First-principles data

According to revPBE, SeTeZn$_2$ (No. 187) (remark: doubtful: it includes the strain energy of another functional's geometry) has a formation enthalpy of -0.23 eV atom⁻¹.